First-principles data

| compound | space group | theory | Fr-site V_zz [×10²¹ V/m²] | asymmetry parameter of the electric field gradient at Fr | N-site V_zz [×10²¹ V/m²] | asymmetry parameter of the electric field gradient at N | magnitude of the N quadrupole coupling constant [MHz] | highest zero-field quadrupole resonance frequency of the N nuclei [MHz] |
|---|---|---|---|---|---|---|---|---|
| NH4FrF2 | Pnma | r2SCAN | -9.04 | 0.10 | 0.47 | 0.61 | 0.231 | 0.209 |